| formula | space group | method | result |
|---|---|---|---|
| γ-Au<sub>9</sub>In<sub>4</sub> | - | r2SCAN | distance between nearest gold atoms 2.75 Å; nearest-neighbour Au–In distance 2.81 Å |
| CsCeSnS<sub>4</sub> | P2<sub>1</sub>/m, no. 11 | r2SCAN+rVV10 | nearest-neighbour Sn–S distance 2.36 Å; nearest-neighbour Ce–S distance 2.88 Å; nearest-neighbour Cs–S distance 3.37 Å |
| SrCuO<sub>2</sub>I | Cmcm, no. 63 | r2SCAN | nearest-neighbour Cu–O distance 1.83 Å; nearest-neighbour Sr–O distance 2.58 Å; nearest-neighbour Sr–I distance 3.36 Å |
| HfTaCAs | P-6m2, no. 187 | r2SCAN | nearest-neighbour Ta–C distance 2.26 Å; nearest-neighbour Hf–C distance 2.30 Å; nearest-neighbour Ta–As distance 2.65 Å; nearest-neighbour Hf–As distance 2.70 Å |
| InPuSn<sub>2</sub>Br<sub>8</sub> | P2/m, no. 10 | r2SCAN+rVV10 | nearest-neighbour Pu–Br distance 2.87 Å; nearest-neighbour Sn–Br distance 2.88 Å; nearest-neighbour In–Br distance 3.17 Å |
| La2Pd3Ge5 | Ibam | r2SCAN | nearest-neighbour Pd–Ge distance 2.48 Å; nearest-neighbour La–Ge distance 3.13 Å |
| Hf<sub>2</sub>TiZnN | P4/mmm, no. 123 | r2SCAN | nearest-neighbour Ti–N distance 2.02 Å; nearest-neighbour Hf–N distance 2.20 Å; nearest-neighbour Hf–Zn distance 2.99 Å |
| SrIrVO6 | C2 | r2SCAN | nearest-neighbour V–O distance 1.75 Å; nearest-neighbour Ir–O distance 1.86 Å; nearest-neighbour Sr–O distance 2.48 Å |
| Mo<sub>2</sub>O<sub>3</sub>F | Cmcm, no. 63 | r2SCAN+U | nearest-neighbour Mo–O distance 2.00 Å; nearest-neighbour Mo–F distance 2.14 Å |
| Bi<sub>2</sub>AlS<sub>4</sub>Cl | C2/m, no. 12 | r2SCAN+rVV10 | nearest-neighbour Al–S distance 2.39 Å; nearest-neighbour Bi–S distance 2.65 Å; nearest-neighbour Bi–Cl distance 3.05 Å |
| Hf4C2TeSe | P-6m2 | r2SCAN | nearest-neighbour Hf–C distance 2.31 Å; nearest-neighbour Hf–Se distance 2.78 Å; nearest-neighbour Hf–Te distance 2.93 Å |
| Li3Pa3VSe8 | R-3m | r2SCAN | nearest-neighbour V–Se distance 2.71 Å; nearest-neighbour Li–Se distance 2.79 Å; nearest-neighbour Pa–Se distance 2.87 Å |
| Sc8P3Se4S | R-3m | r2SCAN | nearest-neighbour Sc–P distance 2.59 Å; nearest-neighbour Sc–S distance 2.63 Å; nearest-neighbour Sc–Se distance 2.76 Å |
| kappa-Hf<sub>9</sub>V<sub>4</sub>S | - | r2SCAN | distance between nearest vanadium atoms 2.63 Å; nearest-neighbour Hf–S distance 2.64 Å; nearest-neighbour Hf–V distance 2.84 Å |
| Na2TlPSe4 | P-421c | r2SCAN+rVV10 | nearest-neighbour P–Se distance 2.22 Å; nearest-neighbour Na–Se distance 2.90 Å; nearest-neighbour Tl–Se distance 3.33 Å |
| Tl<sub>4</sub>CdBr<sub>6</sub> | P4/mnc, no. 128 | r2SCAN+rVV10 | nearest-neighbour Cd–Br distance 2.68 Å; nearest-neighbour Tl–Br distance 3.24 Å |
| Li2AgMnBr6 | P1 | r2SCAN+U+rVV10 | nearest-neighbour Mn–Br distance 2.57 Å; nearest-neighbour Li–Br distance 2.63 Å; nearest-neighbour Ag–Br distance 2.67 Å |
| Cs2Bi(CO3)2 | C2/m | r2SCAN | nearest-neighbour C–O distance 1.27 Å; nearest-neighbour Bi–O distance 2.43 Å; nearest-neighbour Cs–O distance 3.00 Å |
| Sr<sub>3</sub>Ge<sub>2</sub>Si<sub>2</sub> | Immm, no. 71 | r2SCAN | distance between nearest silicon atoms 2.41 Å; nearest-neighbour Ge–Si distance 2.49 Å; nearest-neighbour Sr–Si distance 3.24 Å |
| BaRh<sub>2</sub>Sn<sub>3</sub> | Cmcm, no. 63 | r2SCAN | nearest-neighbour Rh–Sn distance 2.65 Å; nearest-neighbour Ba–Sn distance 3.49 Å |
| Sb<sub>3</sub>As | Pmm2, no. 25 | r2SCAN+rVV10 | nearest-neighbour Sb–As distance 2.72 Å; distance between nearest antimony atoms 2.85 Å |
| CrN<sub>2</sub>Se<sub>2</sub> | C2/m, no. 12 | r2SCAN+rVV10 | distance between nearest nitrogen atoms 1.09 Å; nearest-neighbour Cr–Se distance 2.48 Å |
| La<sub>2</sub>GeSi | Amm2, no. 38 | r2SCAN | nearest-neighbour Ge–Si distance 2.59 Å; nearest-neighbour La–Si distance 3.16 Å; nearest-neighbour La–Ge distance 3.17 Å |
| SrCuSn3 | Cmcm | r2SCAN | nearest-neighbour Cu–Sn distance 2.55 Å; nearest-neighbour Sr–Sn distance 3.47 Å |
| YbPtSn | P-62m, no. 189 | r2SCAN | nearest-neighbour Pt–Sn distance 2.79 Å; nearest-neighbour Yb–Pt distance 3.03 Å |
| Ac4N2S3 | Pnnm | r2SCAN+rVV10 | nearest-neighbour Ac–N distance 2.43 Å; nearest-neighbour Ac–S distance 3.00 Å |
| Ba<sub>2</sub>Ag<sub>7</sub>Zn<sub>2</sub> | C2/m, no. 12 | r2SCAN | nearest-neighbour Ag–Zn distance 2.67 Å; nearest-neighbour Ba–Ag distance 3.36 Å |
| RbBa<sub>2</sub>PuO<sub>6</sub> | P2<sub>1</sub>/c, no. 14 | r2SCAN | nearest-neighbour Pu–O distance 1.99 Å; nearest-neighbour Ba–O distance 2.64 Å; nearest-neighbour Rb–O distance 2.71 Å |
| Rb2KPbCl6 | P21/c | r2SCAN+rVV10 | nearest-neighbour Pb–Cl distance 2.69 Å; nearest-neighbour K–Cl distance 3.00 Å; nearest-neighbour Rb–Cl distance 3.25 Å |
| Ag7Au2 | P-62m | r2SCAN | nearest-neighbour Ag–Au distance 2.78 Å; distance between nearest silver atoms 2.83 Å |
| LaFe<sub>2</sub>Al<sub>9</sub> | P6/mmm, no. 191 | r2SCAN | nearest-neighbour Fe–Al distance 2.27 Å; nearest-neighbour La–Al distance 3.50 Å |
| Sr<sub>3</sub>Cu<sub>3</sub>(PO<sub>4</sub>)<sub>4</sub> | P2<sub>1</sub>/c, no. 14 | r2SCAN+U | nearest-neighbour P–O distance 1.52 Å; nearest-neighbour Cu–O distance 1.91 Å; nearest-neighbour Sr–O distance 2.45 Å |